Simulation summary

Compound  Space group  Theory  Result
BaSn  #63  LDA  unit cell volume 295.5 Å³; number of atoms in the cell 8
HfFe2Pd9  #123  r2SCAN  unit cell volume (Z = 1) 178.8 Å³
SiSb4Te7  P-3m1  r²SCAN+rVV10  unit cell volume 377.1 Å³; number of formula units Z 1
Al2PAs  #160  WC  cell volume V (hexagonal axes) 260.2 Å³; number of atoms in the cell 12
MgCd3Hg2Te6  #156  PBEsol  conventional cell volume 410.0 Å³; number of formula units Z 1
PdNi4  #166  MEAM (force field)  unit cell volume (hexagonal axes) 178.7 Å³; number of formula units Z 3
LaMg3Ru  P21/m  r2SCAN  volume of the conventional unit cell (Z = 2) 232.5 Å³
MgCd2Y3Au2Ag  #38  HSEsol+SOC  unit cell volume (Z = 2) 396.7 Å³
TaPtTe5  Cmcm  rev-vdW-DF2  volume of the unit cell (Z = 4) 785.1 Å³; volume per atom 28.04 Å³
LuIn2S4  #74  HSE06  unit cell volume (28 atoms) 691.4 Å³
LiFeAlH6  R3  r2SCAN  unit cell volume (hexagonal axes, 27 atoms) 194.4 Å³; volume per atom 7.200 Å³
Tl2O  #166  SCAN  unit-cell volume (hexagonal axes) 421.0 Å³; number of atoms in the cell 18; volume per atom 23.39 Å³
BaSrHgF6  #156  r2SCAN  conventional cell volume 150.2 Å³; number of formula units Z 1
CrVO4  #62  r²SCAN+U  volume of the conventional unit cell (24 atoms) 276.7 Å³
KSmTe2  R-3m  PBE  cell volume (hexagonal axes) 448.0 Å³; number of atoms in the cell 12
InB3N4  #215  PET-OMat-S (machine-learned potential)  cell volume (Z = 1) 65.33 Å³; volume per atom 8.166 Å³
Ca2ScTaO6  Amm2  MACE-MPA-0 (machine-learned potential)  unit cell volume 270.7 Å³; number of atoms in the cell 20
Ti3TaNb2Mo3Al3  #35  BLYP  volume of the conventional unit cell (Z = 2) 410.5 Å³
TiRu5  Amm2  SevenNet-l3i5 (machine-learned potential)  unit-cell volume 169.9 Å³; number of formula units Z 2
AgTlI2  I4/mcm  r2SCAN  unit cell volume (16 atoms) 550.5 Å³
Sn2GeTe3  #164  PBE  conventional cell volume 189.2 Å³; number of atoms in the cell 6; volume per atom 31.54 Å³
Nb2S3Se  #156  GFN1-xTB (tight binding)  volume of the unit cell (6 atoms) 98.94 Å³
L12 LaTl3  -  PET-OMAD-S (machine-learned potential)  volume of the unit cell 111.0 Å³; number of atoms in the cell 4
Fe2CoNi2  #107  PBEsol  unit-cell volume 107.0 Å³; number of formula units Z 2; volume per atom 10.70 Å³